DFT results

Ca2BiMnO6 (Cmc21) / r2SCAN+U / vibrational entropy (50 K): 19 J/(mol K) / vibrational entropy (100 K): 62 J/(mol K) / vibrational entropy (200 K): 152 J/(mol K) / vibrational entropy (298 K): 224 J/(mol K) / vibrational entropy (600 K): 376 J/(mol K) / vibrational entropy (1000 K): 498 J/(mol K)
Mg3Pd4Zn4 (I4/mmm) / DFT-r2SCAN / energy above hull: 50 meV/atom / cohesive energy: 3.00 eV/atom / states at Fermi level: 0.32 per eV per atom / unenhanced Sommerfeld coefficient: 8.2 mJ/(mol K²) / density: 7.58 g/cm³
Ba2Au3GaSn4 (P-4m2) / DFT-r2SCAN / energy above hull: 0.0 meV/atom / cohesive energy: 3.64 eV/atom / states at Fermi level: 0.40 per eV per atom / unenhanced Sommerfeld coefficient: 9.3 mJ/(mol K²) / density: 8.88 g/cm³ / formation energy with spin-orbit coupling: -0.622 eV/atom
RaTeSe2 (Pm) / r2SCAN+rVV10 / energy above hull: 1 meV/atom / cohesive energy: 3.59 eV/atom / states at Fermi level: 0.05 per eV per atom / unenhanced Sommerfeld coefficient: 0.52 mJ/(mol K²) / density: 6.45 g/cm³ / formation energy with spin-orbit coupling: -1.192 eV/atom
HfNb11 (Cmmm) / DFT-r2SCAN / energy above hull: 22 meV/atom / cohesive energy: 6.40 eV/atom / states at Fermi level: 1.40 per eV per atom / unenhanced Sommerfeld coefficient: 39.6 mJ/(mol K²) / density: 9.06 g/cm³ / formation energy with spin-orbit coupling: 0.020 eV/atom
Mn3FeRh2As3 (Amm2) / DFT-r2SCAN / energy above hull: 23 meV/atom / cohesive energy: 4.18 eV/atom / states at Fermi level: 0.45 per eV per atom / unenhanced Sommerfeld coefficient: 9.54 mJ/(mol K²) / density: 8.11 g/cm³
La2Pd2Pb (P4/mbm) / DFT-r2SCAN / energy above hull: 0.0 meV/atom / cohesive energy: 4.68 eV/atom / states at Fermi level: 0.52 per eV per atom / unenhanced Sommerfeld coefficient: 6.15 mJ/(mol K²) / density: 9.16 g/cm³ / formation energy with spin-orbit coupling: -0.911 eV/atom
Y3IrAl3GeSi (P-6) / DFT-r2SCAN / energy above hull: 0.0 meV/atom / cohesive energy: 5.27 eV/atom / states at Fermi level: 0.24 per eV per atom / unenhanced Sommerfeld coefficient: 5.13 mJ/(mol K²) / density: 6.06 g/cm³ / formation energy with spin-orbit coupling: -0.956 eV/atom